| Formula | Space group | Case | Theory | Result |
|---|---|---|---|---|
| ordered Rh₅Zn₀.₅Cd₀.₅ | I4/mmm | - | SOGGA | average volume per atom 13.8 Å³/atom |
| As₅Co₅Ta₄ | I-4 | N on the As site, Wyckoff position 8g (0.09, 0.21, 0.75) | HSE06 hybrid DFT | (+/0) CTL above the VBM 1.07 eV; (+/0) CTL below the CBM 0.82 eV; (0/2-) CTL above the VBM 1.17 eV; (0/2-) CTL below the CBM 0.71 eV |